Computed values

r2SCAN+rVV10 run on non-crystalline Mg-doped Al2O3 (13 cation % Mg) (remark: a learned potential made the glass) finished: harmonic phonon specific heat at 100 K = 0.228 J/(g K), harmonic phonon specific heat at 150 K = 0.406 J/(g K), harmonic phonon specific heat at 200 K = 0.564 J/(g K), harmonic phonon specific heat at 250 K = 0.694 J/(g K), harmonic phonon specific heat at 300 K = 0.796 J/(g K), harmonic phonon specific heat at 400 K = 0.937 J/(g K)
r2SCAN+rVV10 run on amorphous La39Hf33Zr28 oxide (remark: a learned potential made the glass) finished: harmonic phonon specific heat at 500 K = 0.381 J/(g K), harmonic phonon specific heat at 600 K = 0.391 J/(g K)
r2SCAN+rVV10 run on non-crystalline In20.7Zn9.8W7.2O62.3 (remark: a learned potential made the glass) finished: harmonic phonon specific heat at 500 K = 0.421 J/(g K), harmonic phonon specific heat at 600 K = 0.434 J/(g K)
r2SCAN+rVV10 run on non-crystalline germanium-arsenic-selenium-sulfur (46 at.% Ge, 11 at.% As, 31 at.% Se and 12 at.% S) (remark: a learned potential made the glass) finished: harmonic phonon specific heat at 100 K = 0.232 J/(g K), harmonic phonon specific heat at 150 K = 0.285 J/(g K), harmonic phonon specific heat at 200 K = 0.312 J/(g K), harmonic phonon specific heat at 250 K = 0.326 J/(g K), harmonic phonon specific heat at 300 K = 0.335 J/(g K), harmonic phonon specific heat at 400 K = 0.344 J/(g K)
r2SCAN+rVV10 run on amorphous Hf80Y11Mg9 oxide (remark: a learned potential made the glass) finished: harmonic phonon specific heat at 100 K = 0.124 J/(g K), harmonic phonon specific heat at 150 K = 0.185 J/(g K), harmonic phonon specific heat at 200 K = 0.233 J/(g K), harmonic phonon specific heat at 250 K = 0.268 J/(g K), harmonic phonon specific heat at 300 K = 0.294 J/(g K), harmonic phonon specific heat at 400 K = 0.327 J/(g K)
r2SCAN+rVV10 run on non-crystalline Mg-doped SiO2 (23 cation % Mg) (remark: a learned potential made the glass) finished: harmonic phonon specific heat at 100 K = 0.273 J/(g K), harmonic phonon specific heat at 150 K = 0.432 J/(g K), harmonic phonon specific heat at 200 K = 0.564 J/(g K), harmonic phonon specific heat at 250 K = 0.673 J/(g K), harmonic phonon specific heat at 300 K = 0.764 J/(g K), harmonic phonon specific heat at 400 K = 0.900 J/(g K)
r2SCAN+rVV10 run on non-crystalline antimony-tellurium-selenium (33 at.% Sb, 31 at.% Te and 36 at.% Se) (remark: a learned potential made the glass) finished: harmonic phonon specific heat at 100 K = 0.186 J/(g K), harmonic phonon specific heat at 150 K = 0.208 J/(g K), harmonic phonon specific heat at 200 K = 0.217 J/(g K), harmonic phonon specific heat at 250 K = 0.222 J/(g K), harmonic phonon specific heat at 300 K = 0.224 J/(g K), harmonic phonon specific heat at 400 K = 0.227 J/(g K)
r2SCAN+rVV10 run on amorphous Hf54Al46 oxide (remark: a learned potential made the glass) finished: harmonic phonon specific heat at 100 K = 0.133 J/(g K), harmonic phonon specific heat at 150 K = 0.207 J/(g K), harmonic phonon specific heat at 200 K = 0.270 J/(g K), harmonic phonon specific heat at 250 K = 0.319 J/(g K), harmonic phonon specific heat at 300 K = 0.356 J/(g K), harmonic phonon specific heat at 400 K = 0.406 J/(g K)
r2SCAN+rVV10 run on non-crystalline Ca10.3O62.1Al6.9Si20.7 (remark: a learned potential made the glass) finished: harmonic phonon specific heat at 100 K = 0.279 J/(g K), harmonic phonon specific heat at 150 K = 0.433 J/(g K), harmonic phonon specific heat at 200 K = 0.558 J/(g K), harmonic phonon specific heat at 250 K = 0.659 J/(g K), harmonic phonon specific heat at 300 K = 0.741 J/(g K), harmonic phonon specific heat at 400 K = 0.860 J/(g K)
r2SCAN+rVV10 run on non-crystalline Mg-doped SiO2 (22 cation % Mg) (remark: a learned potential made the glass) finished: harmonic phonon specific heat at 100 K = 0.273 J/(g K), harmonic phonon specific heat at 150 K = 0.432 J/(g K), harmonic phonon specific heat at 200 K = 0.563 J/(g K), harmonic phonon specific heat at 250 K = 0.673 J/(g K), harmonic phonon specific heat at 300 K = 0.763 J/(g K), harmonic phonon specific heat at 400 K = 0.899 J/(g K)
r2SCAN meta-GGA run on amorphous zirconium-nickel-copper (62 at.% Zr, 21 at.% Ni and 17 at.% Cu) (remark: a learned potential made the glass) finished: harmonic phonon specific heat at 500 K = 0.307 J/(g K), harmonic phonon specific heat at 600 K = 0.309 J/(g K)
r2SCAN+rVV10 run on non-crystalline Ga17.7Ge9.5W6.8O66 (remark: a learned potential made the glass; the cells have voids) finished: harmonic phonon specific heat at 100 K = 0.189 J/(g K), harmonic phonon specific heat at 150 K = 0.272 J/(g K), harmonic phonon specific heat at 200 K = 0.336 J/(g K), harmonic phonon specific heat at 250 K = 0.386 J/(g K), harmonic phonon specific heat at 300 K = 0.425 J/(g K), harmonic phonon specific heat at 400 K = 0.478 J/(g K)